{"formula": "Ag2MnSiS3Se", "sg": "Cm", "xc": "r2SCAN", "reciprocal of the direction-averaged inverse hole effective mass [m0]": 1.050, "maximum local spin moment [Bohr magnetons]": 4.379}
{"formula": "Al6N5As", "sg": "R3", "case": "-1% biaxial strain in the (0001) plane", "xc": "r2SCAN", "reciprocal of the direction-averaged inverse hole effective mass [m0]": 0.875, "total energy per atom referenced to zero strain [meV/atom]": 3.162, "average in-plane stress (tensile positive) [GPa]": -4.112}
{"formula": "Cs2PbZn2S4", "sg": "C2/m", "xc": "r2SCAN", "reciprocal of the direction-averaged inverse hole effective mass [m0]": 1.184}
{"formula": "BaPb2Te3", "sg": "P-3m1", "case": "-1% biaxial strain in the (0001) plane", "xc": "rMS-RPBEl", "reciprocal of the direction-averaged inverse hole effective mass [m0]": 0.314, "total energy per atom referenced to zero strain [meV/atom]": 1.250, "average in-plane stress (tensile positive) [GPa]": -0.492}
{"formula": "MgZn3STe3", "sg": "Pm", "xc": "r2SCAN", "reciprocal of the direction-averaged inverse hole effective mass [m0]": 0.295}
{"formula": "CdZnAl3InO8", "sg": "Cm", "xc": "optPBE-vdW", "remark": "doubtful", "reciprocal of the direction-averaged inverse hole effective mass [m0]": 1.569}
{"formula": "NaLiZnTe2", "sg": "P3m1", "case": "-1.5% biaxial strain in the (0001) plane", "xc": "r2SCAN", "reciprocal of the direction-averaged inverse hole effective mass [m0]": 0.464, "total energy per atom referenced to zero strain [meV/atom]": 2.686, "average in-plane stress (tensile positive) [GPa]": -1.143}
{"formula": "BiGaO3", "sg": "Cm", "xc": "r2SCAN", "reciprocal of the direction-averaged inverse hole effective mass [m0]": 0.976}
{"formula": "SnSe2", "sg": "I-42d", "xc": "PBEsol", "remark": "doubtful: it relaxed to a cell whose proportions differ from the given one's by over 8%", "reciprocal of the direction-averaged inverse hole effective mass [m0]": 0.305}
{"formula": "Cu2CdSiSe4", "sg": "I-42m", "xc": "PBEsol", "reciprocal of the direction-averaged inverse hole effective mass [m0]": 0.156, "isotropic shear modulus μ (Hill approximation) [GPa]": 25.62, "VRH-averaged elastic modulus E [GPa]": 68.51, "elastic stiffness constant C11 [GPa]": 93.56, "elastic stiffness constant C12 [GPa]": 61.86}
{"formula": "Al2Sn2Si2O11", "sg": "P-1", "xc": "HSE06+D3(BJ)", "reciprocal of the direction-averaged inverse hole effective mass [m0]": 3.158, "ω_max(Γ) of the simulation cell [cm^-1]": 1020}
{"formula": "AgInSe2O8", "sg": "C2/m", "xc": "PBEsol", "remark": "doubtful", "reciprocal of the direction-averaged inverse hole effective mass [m0]": 3.246}